formula; symmetry; system; functional; remark; result
CaIrTeO6; P-31c; -; r2SCAN meta-GGA; -; mean electron mass 11.00 m_e
Sr2AcGaO5; I4/mcm; -; r2SCAN meta-GGA; -; "nearest neighbours (Ga–O) 1.83 Å; nearest neighbours (Sr–O) 2.43 Å; nearest neighbours (Ac–O) 2.83 Å"
Zr4N3; No. 166; -; r2SCAN with the coupling to phonons; -; Sommerfeld coefficient γ in r2SCAN, with any correction for spin-orbit coupling 12.25 mJ/(mol K²)
Ba2GaSbAs; P21/m; -; r2SCAN+rVV10; -; "states at the Fermi level per eV per atom of its element (Ba 5d) 0.44; states at the Fermi level per eV per atom of its element (Ga 4s) 0.12; states at the Fermi level per eV per atom of its element (Ga 4p) 0.46; states at the Fermi level per eV per atom of its element (Sb 5s) 0.044; states at the Fermi level per eV per atom of its element (Sb 5p) 0.31; states at the Fermi level per eV per atom of its element (As 4s) 0.005"
Sr2PtH6; Cmce; (110) surface, 10.2 Å film; HSE06 hybrid DFT; -; surface energy 0.6 J/m2
PdPt2Au8; No. 12; -; r2SCAN meta-GGA; -; "states at the Fermi level per eV per atom of its element (Pd 4d) 0.27; states at the Fermi level per eV per atom of its element (Pt 5d) 0.46; states at the Fermi level per eV per atom of its element (Au 5d) 0.083"
Y6ReO12; No. 148; -; r2SCAN meta-GGA; -; net moment 0.1 μB/atom
InGa6As6Sb; No. 160; -; DFT-LDA; -; volume 24 Å³/atom
Sr3Y4S8; No. 12; -; r2SCAN+rVV10; -; "electrons per atom (filled shells, Y 4d) 1.9; electrons per atom (filled shells, S 3p) 5.0; band centre from the Fermi level (filled shells, S 3p) -4.40 eV"
Ca5Si2N6; No. 12; N-site vacancy, site 4i at 0.36 0 0.07; r2SCAN with HSE06 band edges; further charges may be stable; "zero phonon line (hole capture at charge -1) 2.46 eV; relaxation energy (hole capture at charge -1) 0.74 eV; mean phonon energy (hole capture at charge -1) 66 meV; lower bound on the Huang Rhys factor (hole capture at charge -1) 11.1; classical barrier to nonradiative capture (hole capture at charge -1) 1.00 eV; emission peak if radiative (hole capture at charge -1) 1.72 eV"
MgCo6Ga5; No. 71; -; r2SCAN meta-GGA; -; "log moment slope with log volume 4.22; hydrostatic bulk modulus 145 GPa"
Y3ScO6; No. 148; -; DFT-LDA; doubtful: it includes the strain energy of another functional's geometry; energy of formation -4.0 eV/atom